Calculated properties

trigonal Al₃CoSn₂Zr₃ (space group P31m, #157), Va_Al (q = 0) defect, supercell of 27 atoms by r2SCAN => DOS near E_F (about ±0.4 eV) 0.511 states/eV per atom, spin polarisation of the electronic states near the Fermi level 13.52 %, total spin moment per cell 4.047 μB, highest spin magnetic moment among all atomic sites 1.091 μB